DFT results

ScPt5 in Cmmm; DFT-r2SCAN; mean interband ε2 from 800 to 2500 nm: 50
Y6Ge3AsS2 in C2/m; DFT-r2SCAN; mean interband ε2 from 800 to 2500 nm: 16
Pd5AgAs2 in Immm; DFT-r2SCAN; mean interband ε2 from 800 to 2500 nm: 45
BaZnGe in P6_3/mmc; DFT-r2SCAN; mean interband ε2 from 800 to 2500 nm: 13
Ti2NbSi in Cmcm; DFT-r2SCAN; mean interband ε2 from 800 to 2500 nm: 42
Ta2Ni2Pt in P4/mbm; DFT-r2SCAN; mean interband ε2 from 800 to 2500 nm: 25
Sc5TeSe5 in C2/m; DFT-r2SCAN; mean interband ε2 from 800 to 2500 nm: 8.0
Ba2Au5Ga2 in P4/mmm; DFT-r2SCAN; mean interband ε2 from 800 to 2500 nm: 23
Ti3Pd4Zn2 in C2/m; DFT-r2SCAN; mean interband ε2 from 800 to 2500 nm: 38
Sr3Cu2Si2 in C2/m; DFT-r2SCAN; mean interband ε2 from 800 to 2500 nm: 18
CaMgAgSn2 in I-4m2; DFT-r2SCAN; mean interband ε2 from 800 to 2500 nm: 10
La6IrPd5 in Immm; DFT-r2SCAN; mean interband ε2 from 800 to 2500 nm: 13
PaCoAl in P-62m; DFT-r2SCAN; mean interband ε2 from 800 to 2500 nm: 38
Ba2Zn4InSi3 in P-4m2; DFT-r2SCAN; mean interband ε2 from 800 to 2500 nm: 19
ZrPtIn2 in Cmcm; DFT-r2SCAN; mean interband ε2 from 800 to 2500 nm: 38
Sc2MnSi3 in P6_3/mmc; DFT-r2SCAN; mean interband ε2 from 800 to 2500 nm: 37
La2Pd4AuP3 in P-4m2; DFT-r2SCAN; mean interband ε2 from 800 to 2500 nm: 25
La5CS4 in I4/m; DFT-r2SCAN; mean interband ε2 from 800 to 2500 nm: 3.1
MgIr3P2 in C2/m; DFT-r2SCAN; mean interband ε2 from 800 to 2500 nm: 21
Cu5Au6Zn in Immm; DFT-r2SCAN; mean interband ε2 from 800 to 2500 nm: 7.3
HfTa2AlC2 in P63/mmc; DFT-r2SCAN; mean interband ε2 from 800 to 2500 nm: 20
Rh4Zn2InGa in P4/mmm; DFT-r2SCAN; mean interband ε2 from 800 to 2500 nm: 15
Ru2Zn3Sn2 in Pnma; DFT-r2SCAN; mean interband ε2 from 800 to 2500 nm: 12
BaZnSi in P6_3/mmc; DFT-r2SCAN; mean interband ε2 from 800 to 2500 nm: 12